MoN2Ta3 (#164), ordered P-3m1 structure with 25% unlike-atom pairs / PBEsol+DMFT / theoretical band gap: 0.00 eV
InLa (#63) / hybrid DFT (HSE06) / theoretical band gap: 0.00 eV
AgCrHfS4 (#8) / DFT (r2SCAN) / theoretical band gap: 1.20 eV
FeGaSi2 (#63) / DFT (r2SCAN) / theoretical band gap: 0.00 eV
O9PbSn2Sr3 (#164), external pressure of 16 GPa / hybrid DFT (HSE06) / theoretical band gap: 3.02 eV
F6MnTlV (#5) / hybrid DFT (HSE06) / theoretical band gap: 3.50 eV
La4Se5Y (#139) / DFT-LDA / theoretical band gap: 0.00 eV
Ga3In2Zn2 (#12) / DFT (r2SCAN) / theoretical band gap: 0.00 eV
MnO6WZn2 (#146) / hybrid DFT (HSE06) / theoretical band gap: 3.13 eV
Ga3Mg2Pd2 (#12) / DFT (r2SCAN) / theoretical band gap: 0.00 eV
Bi2O5 (#15) / hybrid DFT (HSE06) / theoretical band gap: 0.37 eV
Hg2STe3Zn2 (#47) / hybrid DFT (HSE06) / theoretical band gap: 0.00 eV
Hg8S6SeTe (#6) / hybrid DFT (HSE06) / theoretical band gap: 0.25 eV
FLi2NaS (#156) / hybrid DFT (HSE06) / theoretical band gap: 4.13 eV
EuS2 (#71) / SOGGA / theoretical band gap: 0.00 eV
C13H11Br2N2Sb (#8), +2% biaxial strain in (001), no Poisson relaxation / DFT (r2SCAN) / theoretical band gap: 2.26 eV
Ti4GaSnN2 (P-6m2), on the lattice of Zr4GaSnN2 / hybrid DFT (HSE06) / theoretical band gap: 0.00 eV
BiIr2O6 (#162) / hybrid DFT (HSE06) / theoretical band gap: 0.76 eV
FeNa3S3 (#14) / hybrid DFT (HSE06) / theoretical band gap: 2.81 eV
Hf3MoN4 (#139) / hybrid DFT (HSE06) / theoretical band gap: 0.00 eV
CsLi3Ge4 (P-43m) / hybrid DFT (HSE06) / theoretical band gap: 2.03 eV
Hg2MgSe3 (#36) / r2SCAN+D3(BJ) / theoretical band gap: 0.65 eV
AlH2KNi3O12Si3 (#1) / hybrid DFT (HSE06) / theoretical band gap: 4.56 eV
In2Se3 (#164) / HSE06+D3 / theoretical band gap: 0.46 eV; vs observed: In2Se3 (phase not stated): band gap 1.3 eV (indirect, bulk)